Computed values

- Rb2AgCrSe4 (Fddd): r²SCAN+rVV10 silver 4d density of states at the Fermi energy per eV per silver atom 0.11, chromium 3d density of states at the Fermi energy per eV per chromium atom 1.37, selenium 4p density of states at the Fermi energy per eV per selenium atom 0.44
- orthorhombic ZnSnAsP (I212121), P vacancy defect: r²SCAN with HSE06 band edges (remark: further charges may be stable) emission FWHM at room temperature for hole capture in charge state -1 0.21 eV
- hexagonal CaIr2In9 (P6/mmm): r2SCAN meta-GGA Bader volume averaged over Ca sites 19.3 Å³, Bader volume averaged over Ir sites 23.2 Å³, Bader volume averaged over In sites 24.8 Å³
- V3Ag (Cmmm): r2SCAN meta-GGA V/N 14.4 Å^3/atom
- Ni2MnIn (Fm-3m), (111) surface, ending in half a plane of Mn over Ni: r2SCAN meta-GGA magnetic moment within the atomic spheres of the uppermost Mn atoms 4.03 μB, magnetic moment within the atomic spheres of the uppermost Ni atoms 0.41 μB
- 1T-NbSe2 (P-3m1): r²SCAN+rVV10 Re εr at 633 nm wavelength 0.33, imaginary part of the dielectric function at 633 nm 4.9
- tetragonal Sr2Pt4Sn3Bi (P-4m2): r2SCAN meta-GGA calculated fundamental gap including spin–orbit effects 0.00 eV
- monoclinic La4SiTeS2 (P2/m): r²SCAN+rVV10 principal component of the electric field gradient at the silicon site 0.28 ×10²¹ V/m², asymmetry parameter of the electric field gradient at Si 0.57, principal component of the electric field gradient at the tellurium site -3.41 ×10²¹ V/m², asymmetry parameter of the electric field gradient at Te 0.85
- triclinic Cu2Fe3S10 (P1): r2SCAN meta-GGA formation energy -0.34 eV/atom
- tetragonal Ti2Co2Zn (P4/mbm): r2SCAN meta-GGA occupation n_3d per Ti atom 3.0, occupied Ti 3d band center relative to the Fermi level -2.10 eV, occupation n_3d per Co atom 7.9, occupied Co 3d band center relative to the Fermi level -2.03 eV, occupation n_3d per Zn atom 9.9, occupied Zn 3d band center relative to the Fermi level -7.31 eV
- rhombohedral Fe3W(PO4)6 (R3): r²SCAN+U occupation n_2p per O atom 5.0, occupied O 2p band center relative to the Fermi level -3.03 eV
- rhombohedral LiMn2IO6 (R3): r2SCAN meta-GGA frequency of the lowest Γ-point optical mode (negative values denote imaginary frequencies) 122.1 cm-1
- Mg5Sn3Ge2P10 (I-4): r2SCAN meta-GGA calculated energy gap 1.89 eV
- glassy Ti-Ta-Lu-O (cation ratio Ti:Ta:Lu = 72:21:7): r²SCAN+rVV10 (remark: a learned potential made the glass) 300 K min. thermal conductivity (Cahill-Pohl) 1.0 W/m-K, high-temperature k_min from the Cahill model 1.2 W/m-K, longitudinal wave velocity 5.35 km s⁻¹, S-wave velocity 2.87 km s⁻¹
- Ga4SiO8 (C2/m), N on O's site, site 4i at 0.35 0 0.54, in the growth that favours it most: r²SCAN with HSE06 band edges ΔEf(q = 0) with the Fermi energy at the VBM 2.74 eV, ΔEf(q = -1) with the Fermi energy at the VBM 4.43 eV
- KSmPdO3 (C2/m): GW (G0W0 from r²SCAN) (remark: 4f levels left out) calculated minimum vertical gap between the valence and conduction bands 2.84 eV, Z factor at the valence band edge 0.73, quasiparticle weight at the conduction band minimum 0.75
- rhombohedral InGaCr2O6 (R3): r²SCAN+U spontaneous polarization Ps 84.3 μC cm⁻², ferroelectric switching barrier (upper bound) 102 meV/atom, upper limit on the depth of the polar energy well 102 meV/atom, upper limit of the intrinsic coercive field 28.7 MV/cm, energy difference ΔE (non-polar reference minus polar structure) 102 meV/atom
- stannite Cu2CdSnSe4 (I-42m), electrons: r²SCAN + SOC (remark: The undoped crystal's own electrons and holes change the coefficient by 10 μV/K or more up to 10¹⁸ per cm³ at 300 K, up to 10¹⁹ at 600 K and up to 10¹⁹ at 900 K, and the second set's often at heavier doping and lower temperature too. Those values hang on the gap, and on giving electrons and holes the same relaxation time. r2SCAN can close a real gap) thermopower at room temperature for a doping level of 1e+18 cm⁻³ -77 μV/K, thermopower at room temperature for a doping level of 1e+19 cm⁻³ -55 μV/K, thermopower at room temperature for a doping level of 1e+20 cm⁻³ -41 μV/K
- rhombohedral Eu6UO12 (R-3): r²SCAN shifted to the HSE06 gap static refractive index n(0) 2.09, high-frequency dielectric constant ε∞ 4.38, refractive index at 589 nm 2.18, Δn(λ → ∞) 0.079, Δn(589 nm) 0.079, Abbe's number 14
- YTiSi2O7 (C2): r²SCAN+U C11 334 GPa, C12 105 GPa, C13 125 GPa, C22 205 GPa, C23 123 GPa, C33 218 GPa
- orthorhombic La6In5Ga (Cmmm): r2SCAN meta-GGA imaginary dielectric function ε2 (interband only) at 0.5 eV 15, imaginary dielectric function ε2 (interband only) at 0.75 eV 34, imaginary dielectric function ε2 (interband only) at 1 eV 54, imaginary dielectric function ε2 (interband only) at 1.25 eV 46, imaginary dielectric function ε2 (interband only) at 1.5 eV 35, imaginary dielectric function ε2 (interband only) at 2 eV 22
- La2YMg2 (I4/mmm): r2SCAN meta-GGA maximum local magnetic moment 0.23 μB, Js 0.00 T, Fermi-level spin polarization magnitude 0.00 %, energetic preference for ferromagnetism over the lowest-lying alternative ordering -5 meV per magnetic atom
- hexagonal TiWP (P-62m): r2SCAN meta-GGA occupation n_3d per Ti atom 3.0, occupied Ti 3d band center relative to the Fermi level -2.30 eV, occupation n_5d per W atom 5.3, occupied W 5d band center relative to the Fermi level -2.69 eV, occupation n_3p per P atom 3.6, occupied P 3p band center relative to the Fermi level -5.11 eV
- trigonal AlSnSbO6 (P-31c): r2SCAN meta-GGA Al–O nearest-neighbor distance 1.90 Å, Sb–O nearest-neighbor distance 1.98 Å, Sn–O nearest-neighbor distance 2.09 Å